DFT results

Task: estimate the LDA result for cubic Ge<sub>2</sub>Ir [Fm-3m, No. 225].
Answer: volume of the unit cell 204.3 Å³, number of atoms in the cell 12 and volume per atom 17.02 Å³

Task: estimate the r2SCAN result for cubic AgAl<sub>6</sub>Cu [Fm-3m, No. 225].
Answer: volume of the unit cell (32 atoms) 498.8 Å³

Q: What does r2SCAN give for tetragonal Ge<sub>2</sub>PdSrZn [I-4m2, No. 119]?
A: The volume of the unit cell is 197.6 Å³ and the number of atoms in the cell is 10.

Task: estimate the revTPSS result for α-Ti.
Answer: volume of the unit cell (2 atoms) 33.52 Å³